DFT results

1. RbTl2Zn2F7 (space group I4/mmm): HSE calculated minimum direct band gap 5.17 eV, calculated band gap in the presence of spin-orbit coupling 4.95 eV, calculated SOC-corrected minimum direct gap 4.95 eV
2. Lu2Mo4O15 (space group P21/c): HSE calculated minimum direct band gap 5.01 eV, calculated band gap in the presence of spin-orbit coupling 4.92 eV, density 4.88 g cm⁻³, energy above the convex hull of competing phases 21 meV per atom
3. Ca4NH5 (space group Immm): r²SCAN calculated minimum direct band gap 1.81 eV
4. Li2PbSiSe2S2 (space group C2): HSE calculated minimum direct band gap 2.72 eV, calculated band gap in the presence of spin-orbit coupling 1.76 eV, calculated SOC-corrected minimum direct gap 1.93 eV